Calculated properties

| Crystal | Space group | Theory | Remark | Result |
|---|---|---|---|---|
| MnFe2InC | C2/m | r2SCAN meta-GGA | - | number of 3d electrons per manganese atom in filled states 5.6; mean energy of the filled manganese 3d states measured from the Fermi level -2.70 eV; number of 3d electrons per iron atom in filled states 6.6; mean energy of the filled iron 3d states measured from the Fermi level -2.92 eV; number of 5s electrons per indium atom in filled states 1.3; mean energy of the filled indium 5s states measured from the Fermi level -6.80 eV |
| monoclinic Mo2Sn3Se10 | C2/m | r2SCAN+rVV10 | doubtful: the cells may differ in a second way, such as a distortion that only some of them made, so their differences needn't come from the stated change | cell length c 6.002 Å; D_calc 5.980 g/cm³; ∠(a, c) of the conventional cell 91.66 ° |
| orthorhombic Sn2SeS | Pmn21 | r2SCAN+rVV10 and r2SCAN | - | frequency of the most intense IR-active phonon 171 cm-1; maximum IR mode intensity 440 km/mol; total integrated IR intensity 2299 km/mol; frequency of the highest polar LO mode 295 cm-1 |
| triclinic C4H10N16O8 | P-1 | r2SCAN+rVV10 | - | energy offset between the first and second valence bands 0.41 eV |